SevenNet-l3i5 (machine-learned potential) run on FeRhCaP₂ in F222, no. 22 finished: unit cell volume = 300.6 Å³, number of formula units Z = 4
r2SCAN+SOC run on AlCu₂Sc₃ in P4/mmm, no. 123 finished: unit cell volume = 106.6 Å³, number of atoms in the cell = 6
r2SCAN+U run on MnCrGeO6 in Pmn21 finished: unit cell volume = 169.2 Å³, number of atoms in the cell = 18
r2SCAN+rVV10 run on ZnRb₂O₂ in I4/mmm, no. 139 finished: unit cell volume = 223.9 Å³, number of atoms in the cell = 10
LDA run on Pb₃STeSe in C2/m, no. 12 finished: unit cell volume = 666.1 Å³, number of atoms in the cell = 24
r2SCAN run on wurtzite MgS finished: unit cell volume (Z = 2) = 90.29 Å³, volume per atom = 22.57 Å³
Stillinger-Weber (force field) run on Cd₆S₅Se in C222, no. 21 finished: unit cell volume (Z = 2) = 607.1 Å³
optB86b-vdW run on L12 Fe3Ga in Pm-3m finished: unit cell volume (Z = 1) = 47.50 Å³, volume per atom = 11.87 Å³
r2SCAN run on Cu₃Mg₅ in P4/mmm, no. 123 finished: unit cell volume = 135.3 Å³, number of formula units Z = 1
vdW-DF2 run on Sb₄Se₄TeS in P2/m, no. 10 finished: unit cell volume (10 atoms) = 314.7 Å³, volume per atom = 31.47 Å³
r2SCAN+U run on V₇IrSr₁₆O₃₂ in P4/mmm, no. 123 finished: unit cell volume = 740.9 Å³, number of atoms in the cell = 56
PBE run on Cu₂Cr in Fd-3m, no. 227 finished: unit cell volume (Z = 8) = 318.5 Å³